Computed values

Compound; Symmetry; System; Functional; Electron effective mass m* [m_0]
apatite-type V3Ba5O12F; -; -; r2SCAN; 14.00
MoWO6; -; ultrathin sheet, ε_biax = +0.8% in plane; HSE06; 0.60
monoclinic Ga2Na2TeSe3; C2; -; r²SCAN+rVV10; 0.24
Li8ZrSnO8; Amm2; -; PBEsol; 0.68